According to HSE06, TlMg(SO4)2 [R-3] has a highest Tl on-site moment magnitude within atom-centered spheres of 0.32 μB. At the HSE06 level, C4H2CuN2O2 [C2/c] shows a highest Cu on-site moment magnitude within atom-centered spheres of 0.73 μB. According to HSE06, FeRuO4 [I41md] has a highest Fe on-site moment magnitude within atom-centered spheres of 3.96 μB, a highest Ru on-site moment magnitude within atom-centered spheres of 1.51 μB and a highest O on-site moment magnitude within atom-centered spheres of 0.16 μB. According to HSE06, Ra2CaCu2HgO6 [P4/mmm] has a highest Cu on-site moment magnitude within atom-centered spheres of 0.65 μB. According to HSE06, Mg2FeAsO6 [R3] has a highest Fe on-site moment magnitude within atom-centered spheres of 3.97 μB and a highest O on-site moment magnitude within atom-centered spheres of 0.13 μB. According to HSE06, Ba2FeTeO6 [I4/mmm] has a highest Fe on-site moment magnitude within atom-centered spheres of 3.41 μB. According to HSE06, AgI2Cl4 [Imm2] has a highest Cl on-site moment magnitude within atom-centered spheres of 0.17 μB and a highest Ag on-site moment magnitude within atom-centered spheres of 0.12 μB. At the HSE06 level, Sr6MnO8 [Fm-3m] shows a highest Mn on-site moment magnitude within atom-centered spheres of 2.88 μB. According to HSE06, Tutton salt Tl2Co(SeO4)2·6H2O has a highest Co on-site moment magnitude within atom-centered spheres of 2.65 μB. At the HSE06 level, Tl3CoCl5 [I4/mcm] shows a highest Co on-site moment magnitude within atom-centered spheres of 2.58 μB. At the HSE06 level, nickel(III) phosphate (NiPO4) [Pna21] shows a highest Ni on-site moment magnitude within atom-centered spheres of 2.08 μB and a highest O on-site moment magnitude within atom-centered spheres of 0.14 μB. At the HSE06 level, Fe2In2O7 [Fd-3m] shows a highest Fe on-site moment magnitude within atom-centered spheres of 3.61 μB. According to HSE06, ScHfWO6 [P42nm] has a highest W on-site moment magnitude within atom-centered spheres of 0.43 μB. According to HSE06, SrCuF4 [I41/a] has a highest Cu on-site moment magnitude within atom-centered spheres of 0.82 μB. At the HSE06 level, Ni3MnCr2(PO4)6 [R3] shows a highest Cr on-site moment magnitude within atom-centered spheres of 2.52 μB, a highest Mn on-site moment magnitude within atom-centered spheres of 2.52 μB, a highest Ni on-site moment magnitude within atom-centered spheres of 1.81 μB and a highest O on-site moment magnitude within atom-centered spheres of 0.14 μB. At the HSE06 level, MgCoGeO4 [Imma] shows a highest Co on-site moment magnitude within atom-centered spheres of 2.60 μB. According to HSE06, Cu2Pt3O8 [P-1] has a highest Cu on-site moment magnitude within atom-centered spheres of 0.71 μB. At the HSE06 level, FeIrO4 [I41md] shows a highest Fe on-site moment magnitude within atom-centered spheres of 3.96 μB, a highest Ir on-site moment magnitude within atom-centered spheres of 0.75 μB and a highest O on-site moment magnitude within atom-centered spheres of 0.12 μB. According to HSE06, C4H8CuN2O6 [P21/c] has a highest Cu on-site moment magnitude within atom-centered spheres of 0.78 μB. At the HSE06 level, LiCaCrF6 [P-31c] shows a highest Cr on-site moment magnitude within atom-centered spheres of 2.43 μB. At the HSE06 level, Cs3WCl2F6 [C2/m] shows a highest W on-site moment magnitude within atom-centered spheres of 0.44 μB. According to HSE06, Mn2Fe3Sn(PO4)6 [P1] has a highest Mn on-site moment magnitude within atom-centered spheres of 4.26 μB and a highest Fe on-site moment magnitude within atom-centered spheres of 4.03 μB. At the HSE06 level, Ba2VOF6 [Cc] shows a highest V on-site moment magnitude within atom-centered spheres of 0.74 μB. According to HSE06, Sr4VMoO8 [C2/m] has a highest V on-site moment magnitude within atom-centered spheres of 1.35 μB and a highest Mo on-site moment magnitude within atom-centered spheres of 0.52 μB.